Simulation summary

Ba2Y2O5 (space group C2/m); r2SCANh; volume of the unit cell 311.0 Å³; number of atoms in the cell 18
Ag3AsO4 (space group P-43n); r2SCAN; volume of the unit cell 232.0 Å³; number of formula units Z 2; volume per atom 14.50 Å³
wolframite-type ScTaO4 (space group P2/c); r2SCAN; volume of the unit cell (12 atoms) 140.7 Å³
Mn2NiSn (space group F-43m); r2SCAN (remark: not the ground state); volume of the unit cell 243.8 Å³; number of atoms in the cell 16; volume per atom 15.23 Å³
TaAl$_2$C$_3$ (space group P$\bar{3}$m1, No. 164); r2SCAN; volume of the unit cell (Z = 1) 61.59 Å³
Bi$_4$Mg$_5$Ca (space group P$\bar{3}$m1, No. 164); r2SCAN+rVV10; volume of the unit cell 286.4 Å³; number of atoms in the cell 10
LaCu5 (space group F-43m); r2SCAN; volume of the unit cell 364.3 Å³; number of atoms in the cell 24
RuNiGaAl (space group P4mm); PET-OMAD-S (machine-learned potential); volume of the unit cell (Z = 1) 50.32 Å³
double perovskite ScBa$_2$SbO$_6$; HSE06; volume of the unit cell 551.6 Å³; number of atoms in the cell 40; volume per atom 13.79 Å³
TmNaSe$_2$ (space group R$\bar{3}$m, No. 166); r2SCAN; volume of the unit cell (hexagonal axes) 300.7 Å³; number of formula units Z 3
LaSr$_4$AsSe$_4$ (space group P4$_2$/m, No. 84); r2SCAN+rVV10; volume of the unit cell (40 atoms) 1209 Å³
CrAgRb$_2$Cl$_6$ (space group P$\bar{3}$m1, No. 164); r2SCAN+U; volume of the unit cell (10 atoms) 281.8 Å³